Simulation summary

SrMg6Zn6 [#71] / r2SCAN / average Bader charge of Sr: 1.20 e / average Bader charge of Zn: -1.42 e